Calculated properties

Stillinger-Weber (force field) gives Zn3SSe2 (space group No. 36) a volume of the unit cell of 525.0 Å³ and a number of formula units Z of 4.
MS-PBEl gives Al4AsSb3 (space group No. 38) a volume of the unit cell of 452.9 Å³ and a number of formula units Z of 2.
r²SCAN predicts that Zr2C (space group No. 166) has a volume of the unit cell (hexagonal axes, 9 atoms) of 156.1 Å³.
HSE gives K2TiTeO6 (space group R3) a volume of the unit cell (hexagonal axes, Z = 3) of 443.1 Å³.
r²SCAN gives ScMgNi (space group No. 63) a volume of the unit cell of 222.8 Å³ and a number of atoms in the cell of 12.
GGA-PBEsol gives Sr2BiNbO6 (space group Pmm2) a volume of the unit cell of 166.6 Å³, a number of formula units Z of 1 and a volume per atom of 16.66 Å³.
DFT-LDA gives zinc-blende CdSe (space group No. 216) a volume of the unit cell (Z = 4) of 220.3 Å³.
GGA-PBE gives TaVO4 (space group No. 65) a volume of the unit cell of 135.1 Å³ and a number of atoms in the cell of 12.
r²SCAN gives Mg3ZnO4 (space group Cmmm) a volume of the unit cell of 150.4 Å³ and a number of formula units Z of 2.
r²SCAN predicts that MgNiZn (space group No. 74) has a volume of the unit cell of 169.8 Å³ and a number of atoms in the cell of 12.
HSE gives Mg2LaGdSc4Pt4 (space group No. 12) a volume of the unit cell of 514.8 Å³ and a number of atoms in the cell of 24.
vdW-DF predicts that NbF5 (space group No. 85) has a volume of the unit cell of 170.0 Å³, a number of formula units Z of 2 and a volume per atom of 14.17 Å³.
r²SCAN gives ZrCuGeAs (space group No. 129) a volume of the unit cell of 133.4 Å³ and a number of formula units Z of 2.
WC predicts that YPt (space group Pm-3m) has a volume of the unit cell of 41.25 Å³, a number of formula units Z of 1 and a volume per atom of 20.62 Å³.
r²SCAN predicts that Pd5HgP (space group No. 123) has a volume of the unit cell of 109.6 Å³, a number of atoms in the cell of 7 and a volume per atom of 15.66 Å³.
GGA-PBEsol predicts that PbSnO3 (space group No. 140) has a volume of the unit cell of 269.4 Å³ and a number of formula units Z of 4.
r²SCAN predicts that ReFePt (space group No. 156) (remark: not the ground state; doubtful) has a volume of the unit cell of 42.44 Å³, a number of atoms in the cell of 3 and a volume per atom of 14.15 Å³.
r²SCAN+rVV10 gives FrAu2As (space group No. 63) a volume of the unit cell (16 atoms) of 525.9 Å³.
vdW-DF2 gives K2V2Br5Cl (space group No. 38) (remark: not the ground state) a volume of the unit cell (20 atoms) of 619.1 Å³.
r²SCAN+rVV10 predicts that RbNaPdSb2 (space group No. 63) has a volume of the unit cell (20 atoms) of 603.2 Å³.
r²SCAN+rVV10 predicts that MgZrIrTl (space group No. 216) has a volume of the unit cell (Z = 4) of 290.4 Å³ and a volume per atom of 18.15 Å³.
r²SCAN+D4 gives Ag2S (space group No. 63) a volume of the unit cell (12 atoms) of 254.3 Å³.
HSEsol gives β-HgS a volume of the unit cell (Z = 4) of 200.0 Å³.
GGA-PBEsol predicts that ZrTaSb (space group No. 139) has a volume of the unit cell of 246.5 Å³ and a number of formula units Z of 4.
PBE0 predicts that Ba4Ag3Ge20 (space group Pm-3n) has a volume of the unit cell of 1290 Å³ and a number of atoms in the cell of 54.
PET-OMAD-S (machine-learned potential) gives GaSc3O6 (space group No. 146) a volume of the unit cell (hexagonal axes) of 331.8 Å³ and a number of atoms in the cell of 30.
r²SCAN predicts that Ti15VSi8 (space group No. 164) has a volume of the unit cell of 356.2 Å³ and a number of atoms in the cell of 24.
r²SCAN+rVV10 gives Rb2MgSiSe4 (space group I-42m) a volume of the unit cell of 447.5 Å³, a number of atoms in the cell of 16 and a volume per atom of 27.97 Å³.
rev-vdW-DF2 predicts that ZnGe2HfO5 (space group No. 156) has a volume of the unit cell (9 atoms) of 135.5 Å³ and a volume per atom of 15.06 Å³.
r²SCAN+rVV10 gives MgMoO4 (space group No. 63) a volume of the unit cell (24 atoms) of 308.0 Å³ and a volume per atom of 12.83 Å³.
r²SCAN gives NbBO4 (space group No. 141) a volume of the unit cell of 213.1 Å³, a number of atoms in the cell of 24 and a volume per atom of 8.880 Å³.
r²SCAN+rVV10 gives MgV2O5 (space group No. 63) a volume of the unit cell (Z = 4) of 399.4 Å³.